First-principles data

We ran DFT (r2SCAN) on a P–P defect pair (P_{N}–P_{N}) in wurtzite gallium nitride and found that its transition level above valence band (+2/0) is 0.29 eV.

When Rh vacancy in RhSbS3 (space group Pnma) is calculated with r2SCAN with HSE06 band edges (remark: further charges may be stable), the transition level above valence band (+1/0) is 0.17 eV, the transition level below conduction band (+1/0) is 1.07 eV, the transition level above valence band (0/-1) is 0.22 eV, the transition level below conduction band (0/-1) is 1.02 eV, the transition level above valence band (-1/-3) is 0.47 eV and the transition level below conduction band (-1/-3) is 0.78 eV.

When a Si self-interstitial in BaSi(PO4)2 (space group C2/m) is calculated with r2SCAN with HSE06 band edges, the transition level above valence band (+4/+2) is 2.51 eV, the transition level below conduction band (+4/+2) is 4.89 eV, the transition level above valence band (+2/0) is 3.53 eV, the transition level below conduction band (+2/0) is 3.87 eV, the transition level above valence band (0/-1) is 5.65 eV and the transition level below conduction band (0/-1) is 1.74 eV.

We ran hybrid DFT (HSE06) on a Si-on-N substitution in scandium carbodiimide (Sc2(CN2)3) (space group R-3c) (remark: further charges may be stable) and found that its transition level above valence band (+3/+1) is 2.40 eV, its transition level below conduction band (+3/+1) is 2.27 eV, its transition level above valence band (+1/0) is 2.81 eV, its transition level below conduction band (+1/0) is 1.86 eV, its transition level above valence band (0/-1) is 3.07 eV and its transition level below conduction band (0/-1) is 1.60 eV.

We ran r2SCAN with HSE06 band edges on Te on Mo's site in Zn2MoO4(TeO3) (space group P21) (remark: further charges may be stable) and found that its transition level above valence band (0/-2) is 3.02 eV and its transition level below conduction band (0/-2) is 1.77 eV.

We ran r2SCAN with HSE06 band edges on S on F's site in Rb2PdF6 (space group Fm-3m) and found that its transition level above valence band (+1/0) is 2.22 eV, its transition level below conduction band (+1/0) is 2.39 eV, its transition level above valence band (0/-1) is 4.15 eV and its transition level below conduction band (0/-1) is 0.46 eV.

When Y on Ti's site in anatase TiO2 (space group I41/amd) is calculated with DFT (r2SCAN) (remark: the host may rearrange around Y_Ti(+1)), the transition level above valence band (+1/0) is 0.18 eV.

We ran hybrid DFT (HSE06) on a H interstitial in CdSnAsP (space group I212121) and found that its transition level above valence band (+1/0) is 0.75 eV and its transition level below conduction band (+1/0) is 0.00 eV.

When a Mn-on-Ca substitution in rock-salt calcium sulfide is calculated with hybrid DFT (HSE06), the transition level above valence band (+1/0) is 0.28 eV and the transition level below conduction band (+1/0) is 3.14 eV.

We ran hybrid DFT (HSE06) on Sb on Ge's site in Ga4GeSb2Te (space group I-42m) and found that its transition level above valence band (+1/0) is 0.91 eV and its transition level below conduction band (+1/0) is 0.00 eV.

When a Ta-on-Mo substitution in silver dimolybdate (Ag2Mo2O7) (space group P-1) (Wyckoff position 2i (0.24, 0.73, 0.04)) is calculated with hybrid DFT (HSE06), the transition level above valence band (+1/0) is 0.08 eV, the transition level below conduction band (+1/0) is 3.00 eV, the transition level above valence band (0/-1) is 0.62 eV and the transition level below conduction band (0/-1) is 2.47 eV.

We ran hybrid DFT (HSE06) on a H interstitial in Al2Sn(BO3)2F2 (space group I41/amd) and found that its transition level above valence band (+1/-1) is 3.06 eV and its transition level below conduction band (+1/-1) is 2.27 eV.

When N on Si's site in SrCaSi (space group Pnma) is calculated with hybrid DFT (HSE06), the transition level above valence band (+1/0) is 0.72 eV and the transition level below conduction band (+1/0) is 0.14 eV.

When an O self-interstitial in ordered Sn0.75Ge0.25O2 (space group Immm) is calculated with r2SCAN with HSE06 band edges, the transition level above valence band (+1/0) is 0.80 eV and the transition level below conduction band (+1/0) is 2.07 eV.

When a Ni interstitial in glassy In2O3 (mean across sites) is calculated with DFT (r2SCAN) (remark: the same calculation in HSE06 failed its lab check; a learned potential made the glass; only 1 of 6 sites gave a value), the transition level above valence band (+1/0) is 1.99 eV.

We ran hybrid DFT (HSE06) on O vacancy in Zn2SnO4 (space group P4122) (site 8d at 0.01 0.26 0.76) (remark: further charges may be stable) and found that its transition level above valence band (+2/+1) is 2.33 eV, its transition level below conduction band (+2/+1) is 0.99 eV, its transition level above valence band (+1/0) is 2.33 eV and its transition level below conduction band (+1/0) is 0.99 eV.